First-principles data

Q: What does LDA give for In3Sc2LaTe6 (space group Cm)?
A: The E_mix (ref. ScInTe2 and LaInTe2, both R3m) is 14.29 meV atom⁻¹.